{"compound": "ordered Cs0.2Rb0.8Au", "space_group": "I4/m", "method": "GGA-PBE", "unit cell volume (20 atoms) [Å³]": 929.6}
{"compound": "BeCd2O3", "space_group": "P6_3mc", "method": "r²SCAN", "unit cell volume [Å³]": 431.3, "number of formula units Z": 6}